DFT results

[r2SCAN meta-GGA] Er3Pd8Sb4 in Fm-3m (remark: 4f levels left out): E above hull = 35 meV per atom, DOS at EF = 0.56 per eV per atom, unenhanced Sommerfeld coefficient γ = 19.8 mJ/(mol K²), mass density = 10.81 g/cm^3, SOC-corrected formation energy = -0.876 eV per atom
[PBEsol+DMFT] AlNi5 in Cmmm: Sommerfeld coefficient = 42.312 mJ/(mol K²)
[r2SCAN+rVV10] rhombohedral Ba₂NiCu₂ in No. 166: E above hull = 52 meV per atom, cohesive energy Ec = 3.49 eV per atom, DOS at EF = 1.07 per eV per atom, unenhanced Sommerfeld coefficient γ = 12.55 mJ/(mol K²), mass density = 5.51 g/cm^3
[r2SCAN+rVV10] amorphous SiB₀.₁₀₉N₁.₀₆₅ (2.811 g/cm3) (remark: a learned potential made the glass): vibrational entropy at 300 K = 1.31 k_B per atom, zero-point energy per atom = 104 meV per atom